Calculations on Cu₄F₁₂K₃ in I4mm, tetragonal with r²SCAN yield a unit cell volume of 493.6 Å³ and a number of formula units Z of 2.

Calculations on IO₆RbSr₂ in R3̄, rhombohedral with r²SCAN yield a unit cell volume (hexagonal axes, Z = 3) of 495.6 Å³.

Calculations on Ba₂Br₆Ca in P6̄2m, hexagonal with r²SCAN yield a unit cell volume of 283.0 Å³, a number of formula units Z of 1 and a volume per atom of 31.44 Å³.

With r2SCAN+rVV10, we obtain for Ni3P-type GeTa₃ a unit cell volume (32 atoms) of 548.5 Å³.

With r2SCAN+rVV10, we obtain for Cl₂PtS₆ in P1̄, triclinic a unit cell volume of 205.6 Å³ and a number of formula units Z of 1.

Calculations on Cu₂GeSSe₂ in Cmc2₁, orthorhombic with HSE06+D3 yield a unit cell volume (Z = 4) of 474.0 Å³ and a volume per atom of 19.75 Å³.

With BEEF-vdW, we obtain for SiSrY in I4/mmm, tetragonal a unit cell volume of 359.0 Å³ and a number of atoms in the cell of 12.

With r²SCAN, we obtain for NiRhScZn in F4̄3m, cubic a unit cell volume (16 atoms) of 225.8 Å³.